Computed values

FeRh2Ir (I-4m2) was studied in r2SCAN, where its plasma frequency equals 2.71 eV, its rms Fermi velocity equals 2.33 ×10⁵ m/s, its resistivity times mean free path equals 17.1 ×10⁻¹⁶ Ω m², its lowest plasma frequency equals 2.65 eV, its highest plasma frequency equals 2.74 eV and its resistivity times mean free path along best axis equals 17.1 ×10⁻¹⁶ Ω m².

Ba3SbO6 (R-3) was studied in r2SCAN, where its nearest neighbours (Sb–O) equals 1.99 Å and its nearest neighbours (Ba–O) equals 2.59 Å.

Zr5Mn4Ga (Pmmm) was studied in r2SCAN, where its largest spin moment within a sphere equals 3.70 μB.

A complex of a phosphorus-on-germanium substitution and a vacancy on the germanium sublattice in zinc-blende Si0.5Ge0.5 (chemically ordered alloy) was studied in HSE06 (remark: P_Ge–v_Ge(-1) can rearrange into a lower defect; the host may rearrange around P_Ge–v_Ge(-1); P_Ge–v_Ge can rearrange into a lower defect; v_Ge(-1) can rearrange into a lower defect), where its binding energy (positive if they attract) (Fermi level at mid-gap) equals 0.86 eV.